Computed values

ClHZn (space group P2_1/c); r²SCAN+rVV10 shifted to the HSE06 gap; direct optical absorption onset E_onset at 1 μm⁻¹ 5.25 eV; calculated energy difference ΔE (absorption onset minus band gap) 0.12 eV; direct optical absorption onset E_onset at 10 μm⁻¹ 5.79 eV; absorption coefficient at 589 nm from direct transitions 0.00 per μm; ideal PCE at 0.5 μm absorber thickness (direct transitions only) 0.0 %
alpha-Al2O3 (space group R-3c), calcium–yttrium complex (Ca_Al–Y_Al); HSE06; transition level ε(2+/1+) measured from the VBM 0.31 eV; transition level ε(2+/1+) measured down from the CBM 7.79 eV; transition level ε(1+/0) measured from the VBM 0.53 eV; transition level ε(1+/0) measured down from the CBM 7.58 eV; transition level ε(0/1-) measured from the VBM 1.18 eV; transition level ε(0/1-) measured down from the CBM 6.93 eV
Ca3Sb4Zn2 (space group C2/m); r²SCAN+rVV10; Re εr at 633 nm wavelength 6.1; imaginary part of the dielectric function at 633 nm 11
Cs2H6K3Rb (space group C2/m); r²SCAN+SOC; spin-orbit-induced spin splitting in the valence band 0.00 meV; spin-splitting parameter α of the valence band 0.00 eV Å; conduction band spin-splitting energy 0.00 meV; conduction-band spin-splitting constant α 0.00 eV Å
AsPd5Pt (space group P4/mmm); r²SCAN; stiffness matrix element C11 233 GPa; stiffness matrix element C12 161 GPa; stiffness matrix element C13 148 GPa; stiffness matrix element C33 244 GPa; stiffness matrix element C44 61.6 GPa; stiffness matrix element C66 82.0 GPa
Sc4IrAu2Zn (space group R-3m), on the lattice of Sc4IrCu2Zn; r²SCAN; electronic density of states near the Fermi level (within about 0.2 eV) 0.623 states/eV per atom
Ag2La4Ru (space group C2/m); r²SCAN; stiffness matrix element C46 -3.2 GPa
ScCoGa3 (space group Pm-3m); r²SCAN; Im ε_inter at ħω = 0.5 eV 56; Im ε_inter at ħω = 0.75 eV 38; Im ε_inter at ħω = 1 eV 31; Im ε_inter at ħω = 1.25 eV 30; Im ε_inter at ħω = 1.5 eV 28; Im ε_inter at ħω = 2 eV 22
Bi4O11V2 (space group C2); r²SCAN; electron effective mass along b 1.4 m₀; electron effective mass along [100] 42 m₀
La2O7Zr2(010) slab (space group Cmc2_1), LaO-terminated, with O beneath; r²SCAN; calculated surface band gap 4.00 eV
Br3MnRb (space group P6_3/mmc); r²SCAN+U+rVV10; ΔEf -1.6 eV/atom
O7P2Pt(001) slab (space group P2_1/c), terminated by half a layer of O, with O, P, PO2, half a layer of O and O beneath, from the bulk band edges; HSE06; surface ionization potential (IP) 11.4 eV
Bi2ClHoO4 (space group P4/mmm); r²SCAN; effective mass of electrons in the (001) plane 0.25 m₀; electron effective mass along c 0.44 m₀
Au5Ta (space group C2/m); r²SCAN; λ_dip (reflectance) 410 nm; R_min at the reflectivity dip 44 %
P4TeY5 (space group Immm); r²SCAN; stiffness matrix element C44 43.8 GPa; stiffness matrix element C55 85.2 GPa; stiffness matrix element C66 46.0 GPa
Br6CaHgRb2 (space group P2_1/c); r²SCAN+rVV10; energy above the convex hull 31 meV per atom; cohesive energy 3.01 eV/atom; crystallographic density Dx 4.46 g/cc; formation energy with SOC -1.651 eV/atom
F12Sb2Zn (space group P-1), n-type carriers; HSE06+SOC; Seebeck coefficient S at T = 900 K and doping concentration 1e+18 cm⁻³ -585 μV K⁻¹; Seebeck coefficient S at T = 900 K and doping concentration 1e+19 cm⁻³ -388 μV K⁻¹; Seebeck coefficient S at T = 900 K and doping concentration 1e+20 cm⁻³ -199 μV K⁻¹; Seebeck coefficient S at T = 900 K and doping concentration 1e+21 cm⁻³ -57 μV K⁻¹
GeRbTe3V (space group P2_1/m); r²SCAN+rVV10; average on-site plus induced spin moment μs per V 2 Bohr magnetons
LaSiZn (space group P-6m2), +3% biaxial strain in the (0001) plane; LDA; lowest optical phonon frequency at Γ (imaginary shown as negative) 106.9 cm⁻¹
SnTe3O8 (space group Ia-3); HSE06; calculated Eg (direct) 4.65 eV; crystallographic density Dx 5.75 g/cc; E_hull (compound itself excluded from the hull) -4 meV per atom; vs lab value: density = 6.02 g/cm³ (cubic, calculated from lattice parameter, X-ray density)
Zr8Co2Ni (space group C2/m); r²SCAN; occupation n_4d per Zr atom 3.1; occupied Zr 4d band center relative to the Fermi level -1.86 eV; occupation n_3d per Co atom 7.9; occupied Co 3d band center relative to the Fermi level -2.05 eV; occupation n_3d per Ni atom 8.8; occupied Ni 3d band center relative to the Fermi level -2.38 eV
CoPO4·H2O (space group C2/c); r²SCAN+U; valence-band separation Ev1 − Ev2 within the VBM spin channel 0.01 eV
Ge16O47SeTi8 (space group P1); HSE06; calculated Eg (with SOC) 3.31 eV; E_hull (compound itself excluded from the hull) 56 meV per atom
NbMoSe4 (space group P-6m2); r²SCAN+rVV10; g(EF) 0.11 per eV per atom